DFT (r2SCAN) gives RbBO2 [R-3c] a cell volume (hexagonal axes) of 1162 Å³, a number of atoms in the cell of 72 and a volume per atom of 16.14 Å³.

DFT (r2SCAN) predicts that LiBr·H2O [Amm2] has a unit cell volume (Z = 2) of 149.6 Å³.

DFT (r2SCAN) predicts that Cr7Ga3 [C2/m] (remark: doubtful) has a volume of the unit cell (Z = 2) of 281.7 Å³.

CHGNet 0.3.0 (machine-learned potential) gives CaSnO3 [R3m] a conventional cell volume (hexagonal axes, Z = 3) of 205.6 Å³.

HISS predicts that VPd3 [Pm-3m] (remark: not the ground state; doubtful) has a conventional cell volume (Z = 1) of 61.75 Å³.

r2SCAN+rVV10 gives Na2CaCu2GeSiSe6 [P1] a volume of the conventional unit cell of 308.0 Å³ and a number of atoms in the cell of 13.

DFT (r2SCAN) predicts that La3Mg3Ir2In [P-62m] has a unit cell volume (9 atoms) of 216.5 Å³ and a volume per atom of 24.06 Å³.

DFT-PBEsol predicts that Ta4AlSn [I422] has a unit cell volume (12 atoms) of 215.4 Å³ and a volume per atom of 17.95 Å³.

DFT (r2SCAN) predicts that Cs2Ca2PAs [I-4m2] has a volume of the unit cell of 1734 Å³ and a number of formula units Z of 8.

vdW-DF3-opt2 predicts that BaPdZn2Si [I4mm] has a volume of the unit cell of 204.9 Å³, a number of formula units Z of 2 and a volume per atom of 20.49 Å³.

DFT (r2SCAN) predicts that Pt2Sn3 [P63/mmc] has a unit cell volume (10 atoms) of 216.0 Å³ and a volume per atom of 21.60 Å³.

DFT (r2SCAN) predicts that KYMn2O6 [P4/mmm] has a unit cell volume (10 atoms) of 105.4 Å³.

r2SCAN+rVV10 predicts that Ag2TiNbS4 [P63/mmc] has a conventional cell volume (16 atoms) of 289.1 Å³.

DFT-PBEsol predicts that VAu2 [P6/mmm] (remark: not the ground state; doubtful) has a cell volume (3 atoms) of 48.28 Å³.

DFT (r2SCAN) gives BaCaCu8P4 [C2/m] a unit cell volume (28 atoms) of 458.1 Å³ and a volume per atom of 16.36 Å³.

vdW-DF-cx predicts that GaS [Fm-3m] has a unit-cell volume of 140.8 Å³, a number of atoms in the cell of 8 and a volume per atom of 17.60 Å³.